Formula, Functional, Remark, Result
Fdd2 Ag2O3(010) on P-1 HfZrO4(001) [baddeleyite (001)], r2SCAN+rVV10 with HSE06 band edges, -, VBO (Ag2O3 relative to HfZrO4) 0.138 eV; CBO (Ag2O3 relative to HfZrO4) -3.53 eV
P-3m1 La2O3(01-11) on P-3m1 Pr2O3(01-11), r2SCAN+rVV10 with HSE06 band edges, 4f levels left out, VBO (La2O3 relative to Pr2O3) 0.0113 eV; CBO (La2O3 relative to Pr2O3) 0.0896 eV
magnesium fluoride (110) on top of indium phosphide (110), r2SCAN+rVV10 with HSE06 band edges, -, VBO (MgF2 relative to InP) -6.01 eV; CBO (MgF2 relative to InP) 2.24 eV
antimony trisulfide (100) on top of indium antimonide (110), r2SCAN+rVV10 with HSE06 band edges, -, VBO (Sb2S3 relative to InSb) -1.03 eV; CBO (Sb2S3 relative to InSb) 0.66 eV
strontium cyanamide (01-12) on top of Ca3AsN(100), r2SCAN+rVV10 with HSE06 band edges, -, VBO (SrCN2 relative to Ca3AsN) -2.42 eV; CBO (SrCN2 relative to Ca3AsN) 0.359 eV
titanium dioxide (101) [I41/amd] on top of Bi2Te2S(0001), r2SCAN+rVV10 with HSE06 band edges, -, VBO (TiO2 relative to Bi2Te2S) -3.08 eV; CBO (TiO2 relative to Bi2Te2S) 0.277 eV
dicalcium germanide (001) on top of strontium oxide (100), r2SCAN+rVV10 with HSE06 band edges, -, VBO (Ca2Ge relative to SrO) 3.64 eV; CBO (Ca2Ge relative to SrO) -0.439 eV
I-42d AgInTe2(001) on Amm2 BaTiO3(100), r2SCAN+rVV10 with HSE06 band edges, -, VBO (AgInTe2 relative to BaTiO3) 0.80 eV; CBO (AgInTe2 relative to BaTiO3) -1.92 eV
copper(I) chloride (110) on top of aluminum phosphide (110), r2SCAN+rVV10 with HSE06 band edges, this method missed its lab check, VBO (CuCl relative to AlP) 0.01 eV; CBO (CuCl relative to AlP) 0.11 eV
gadolinium scandate (100) on top of rubidium calcium fluoride (110), r2SCAN+rVV10 with HSE06 band edges, 4f levels left out, VBO (GdScO3 relative to RbCaF3) 3.22 eV; CBO (GdScO3 relative to RbCaF3) 0.785 eV
zinc metatitanate (0001) on top of zirconium dichloride (0001), r2SCAN+rVV10 with HSE06 band edges, -, VBO (ZnTiO3 relative to ZrCl2) -2.77 eV; CBO (ZnTiO3 relative to ZrCl2) 0.63 eV
CdZnTe2(112) [zincblende (110)] on top of BaCu2S2(001), r2SCAN+rVV10 with HSE06 band edges, -, VBO (CdZnTe2 relative to BaCu2S2) -0.0712 eV; CBO (CdZnTe2 relative to BaCu2S2) -0.574 eV
Fdd2 Ba3P4(110) on C2/m GaTe(20-1), r2SCAN+rVV10 with HSE06 band edges, -, VBO (Ba3P4 relative to GaTe) 1.00 eV; CBO (Ba3P4 relative to GaTe) 0.42 eV
SrCu2O2(100) on top of MgPdF6(01-12), r2SCAN+rVV10 with HSE06 band edges, -, VBO (SrCu2O2 relative to MgPdF6) 2.59 eV; CBO (SrCu2O2 relative to MgPdF6) 1.45 eV
"Ca3VN3(001) on top of cubic carbon(111), lattice match 2", r2SCAN+rVV10 with HSE06 band edges, -, VBO (Ca3VN3 relative to C) 0.973 eV; CBO (Ca3VN3 relative to C) -2.42 eV
CdZnTe2(100) [zincblende (110)] on top of gallium phosphide (110), r2SCAN+rVV10 with HSE06 band edges, -, VBO (CdZnTe2 relative to GaP) 0.15 eV; CBO (CdZnTe2 relative to GaP) -0.54 eV
Pmc21 AlInN2(110) [wurtzite (10-10)] on Fmmm Cs2P3(111), r2SCAN+rVV10 with HSE06 band edges, -, VBO (AlInN2 relative to Cs2P3) -1.38 eV; CBO (AlInN2 relative to Cs2P3) -0.26 eV
InGaN2(110) [wurtzite (10-10)] on top of Cu2CdSiSe4(110), r2SCAN+rVV10 with HSE06 band edges, -, VBO (InGaN2 relative to Cu2CdSiSe4) -0.361 eV; CBO (InGaN2 relative to Cu2CdSiSe4) -0.340 eV
P63/mmc BN(0001) on Pbcm CaNb2O4(011), r2SCAN+rVV10 with HSE06 band edges, -, VBO (BN relative to CaNb2O4) -3.38 eV; CBO (BN relative to CaNb2O4) 0.0484 eV
Fm-3m SrS(100) on R-3m LiRhO2(10-14), r2SCAN+rVV10 with HSE06 band edges, -, VBO (SrS relative to LiRhO2) -0.28 eV; CBO (SrS relative to LiRhO2) -0.24 eV